Calculated properties

| formula | symmetry | method | computed band-gap energy [eV] | experiment |
|---|---|---|---|---|
| monoclinic rhodium diarsenide (RhAs2) | P2_1/c | HSE06 hybrid DFT | 0.7 | optical gap = 1.15 eV (powder, 298 K, diffuse reflectance) |